When NaMgAs [P4/nmm] is calculated with r²SCAN, the unit cell volume (Z = 2) is 136.6 Å³ and the volume per atom is 22.77 Å³.
We ran PBEsol on CsZnCdBO3Cl2 [R3, #146] and found that its unit cell volume (hexagonal axes) is 661.2 Å³ and its number of formula units Z is 3.